DFT results

Crystal & Symmetry & Functional & Remark & Result \\
\hline
NbReSi & Pnma, no. 62 & DFT (r2SCAN) & - & total magnetization per formula unit 0.00 μB \\
BaIn4 & I4/mmm & DFT (r2SCAN) & - & magnetic moment 0.00 μB per formula unit \\
pyrochlore Lu2Pt2O7 & - & hybrid DFT (HSE06) & - & total spin moment 0.00 μB per formula unit \\
Bi3InS6 & R3m & HSE06+D3 & - & total magnetization per formula unit 0.00 μB \\
V3Fe & P4/mmm & DFT (r2SCAN) & - & magnetic moment 0.31 μB per formula unit \\
Li2Ni3IrO8 & C2/m, no. 12 & r²SCAN+U & - & net moment 1.00 μB/formula unit \\
Zr3TaCr2 & Fd-3m, no. 227 & DFT-PBE & - & total spin moment 0.00 μB per formula unit \\
Ti5Mn7 & P-3m1 & DFT (r2SCAN) & - & total magnetic moment 7.57 μB per formula unit \\
La4BiO4Br & C2/m, no. 12 & DFT (r2SCAN) & - & magnetic moment 0.00 μB/formula unit \\
CsFeSe2O8 & P321, no. 150 & DFT (r2SCAN) & - & total magnetic moment 0.00 μB per formula unit \\
ErGeS & P4/nmm, no. 129 & HSEsol & another spin order may be lower & total spin moment per formula unit 2.96 μB \\
Ru2PtCuAl2 & P-4m2, no. 115 & SCAN & another spin order may be lower & total spin moment 2.07 μB per formula unit \\